Simulation summary

## CdBiS₂I in No. 12
PET-OMat-S (machine-learned potential) results
volume of the conventional unit cell (20 atoms): 564.1 Å³
volume per atom: 28.21 Å³